Computed values

ordered Mg0.6Hg0.4Se0.1S0.1Te0.8 [Pm] by DFT (r2SCAN) => conventional cell volume (20 atoms) 651.6 Å³
Ba2O9Sn3Sr [P-3m1] by DFT-LDA => conventional cell volume (15 atoms) 202.1 Å³
Cs2H2O13Sr3Ti4 [Fmm2] by r2SCAN+rVV10 => conventional cell volume 1248 Å³, number of formula units Z 4, volume per atom 13.00 Å³
In2Al3AsBi4 [R3m] by DFT (PBEsol) => conventional cell volume (hexagonal axes) 969.0 Å³, number of atoms in the cell 30, volume per atom 32.30 Å³
AgLi2O12P4 [P-1] by DFT (r2SCAN) => conventional cell volume (Z = 1) 235.6 Å³
Ca3N7P3 [Cc] by DFT (r2SCAN) => conventional cell volume 645.8 Å³, number of atoms in the cell 52, volume per atom 12.42 Å³
ordered Cd0.25Zn0.75O [I-42m] by DFT (PBEsol) => conventional cell volume 203.4 Å³, number of atoms in the cell 16
Sb [Im-3m] by AM05 => conventional cell volume (2 atoms) 51.53 Å³
K2MnRh2S6 [C2/m] by DFT (r2SCAN) => conventional cell volume (22 atoms) 471.5 Å³
OZn by rigid-ion Morse (force field) => conventional cell volume (Z = 2) 46.52 Å³
Co3Ga3Mn3Nb2Ta [Imm2] by MACE-MPA-0 (machine-learned potential) => conventional cell volume 322.2 Å³, number of atoms in the cell 24
RbCu2TaSe4 [Ama2] by DFT (r2SCAN) => conventional cell volume (32 atoms) 865.0 Å³
CrZrO4 [I41md] by DFT (r2SCAN) => conventional cell volume (24 atoms) 267.4 Å³
AlO6Sc3 [Cm] by DFT (PBEsol) => conventional cell volume (20 atoms) 240.2 Å³
AsMg2PSe6 [R3] by r2SCAN+rVV10 => conventional cell volume (hexagonal axes, Z = 3) 730.5 Å³, volume per atom 24.35 Å³
HgZr2O4F2 [C2/m] by r2SCANh => conventional cell volume (18 atoms) 224.5 Å³
BiClSe [P2_1/m] by HSE06+D3 => conventional cell volume 184.4 Å³, number of atoms in the cell 6
Nb2Si4TiW [Pmm2] by HSE12 => conventional cell volume 121.1 Å³, number of formula units Z 1
cubic BaO3Ti by SevenNet-l3i5+D3(BJ) (machine-learned potential) => conventional cell volume 64.39 Å³, number of formula units Z 1
TiBi2RuO6 [R3] by hybrid DFT (HSE06) => conventional cell volume (hexagonal axes) 364.9 Å³, number of formula units Z 3
AgGeMn [I4/mmm] by DFT (PBEsol) => conventional cell volume (Z = 4) 188.3 Å³
ZrOI2 [Immm] by r2SCAN+rVV10 => conventional cell volume 236.4 Å³, number of atoms in the cell 8
L12 HfIr3 by DFT (PBE) => conventional cell volume (4 atoms) 62.48 Å³
MoN2W [P3m1] by DFT (PBEsol) => conventional cell volume 158.8 Å³, number of formula units Z 4
LaCu2GaGe [P4/nmm] by DFT (r2SCAN) => conventional cell volume (Z = 2) 180.9 Å³
anhydrite (CaO4S) [Cmcm] by SevenNet-l3i5 (machine-learned potential) => conventional cell volume (Z = 4) 317.3 Å³
AlMoNbTi [P4mm] by DFT-LDA => conventional cell volume (Z = 1) 62.53 Å³, volume per atom 15.63 Å³
IO6PbSc [P312] by hybrid DFT (HSE06) => conventional cell volume (Z = 1) 132.5 Å³, volume per atom 14.72 Å³
K4Si23 clathrate by DFT (r2SCAN) => conventional cell volume (54 atoms) 1091 Å³
O2Po [P6_3/mmc] by DFT (r2SCAN) => conventional cell volume (24 atoms) 733.0 Å³
ordered Hg0.25Zn0.75Te0.75Se0.25 [Cm] by Stillinger-Weber (force field) => conventional cell volume (16 atoms) 450.6 Å³, volume per atom 28.16 Å³
SnPtTe4 [P2/m] by DFT (PBE) => conventional cell volume 176.8 Å³, number of formula units Z 1